First-principles data

[DFT (PBE)] U2FeP2 (space group P63/mmc): net moment = 0.00 μB per formula unit
[r2SCAN+rVV10] bismuth scandium oxide (BiScO3) (space group C2/c, #15): net magnetic moment per formula unit = 0.00 μB
[DFT (PBEsol)] Li2MgIrSi (space group R3m): total spin moment = 0.00 μB per formula unit
[r2SCANh] ZnTiN2 (space group Pna21): net moment per formula unit = 0.00 μB
[optB88-vdW] Fe-Pt-Ni compound FePt2Ni (space group Pmmm, #47): total spin moment per formula unit = 4.15 μB
[r2SCAN meta-GGA] zirconium tin oxide (ZrSn2O6) (space group P-31m, #162): net moment = 0.00 μB/formula unit
[r2SCAN+U] copper chromium fluoride (CuCrF6) (space group R-3, #148): magnetic moment = 1.00 μB per formula unit
[r2SCAN+rVV10] In2S2Se (space group I41md, #109): net magnetic moment = 0.00 μB per formula unit